Crystal, Space group, System, Theory, Remark, Result
Nb2B, P-3m1, -, DFT (PBEsol), -, polarization-averaged intraband plasma energy 4.698 eV; Drude ħω_p (ab-plane component) 5.141 eV; ωp ∥ c 3.655 eV; direction-averaged ρλ 9.784 10⁻¹⁶ Ω m²; basal-plane ρλ 8.464 10⁻¹⁶ Ω m²; (ρλ)_c 14.22 10⁻¹⁶ Ω m²
CsCl-type CdSr, -, strained +2.25% in shear between [001] and [110], RPBE, doubtful: the differences between the cells may be largely numerical noise or rounding, polarization-averaged intraband plasma energy 4.963 eV; direction-averaged ρλ 14.80 10⁻¹⁶ Ω m²
rocksalt ScP, -, -, DFT (PBEsol), -, polarization-averaged intraband plasma energy 3.230 eV; direction-averaged ρλ 35.37 10⁻¹⁶ Ω m²; ν (Hill average) 0.235; polycrystalline longitudinal sound velocity 7.463 km s⁻¹; polycrystalline shear wave velocity 4.392 km s⁻¹; θD from the mean sound velocity 552.2 K
AgPd, Pmmn, 2 + 2 superlattice, DFT (PBE), -, polarization-averaged intraband plasma energy 5.357 eV; direction-averaged ρλ 12.32 10⁻¹⁶ Ω m²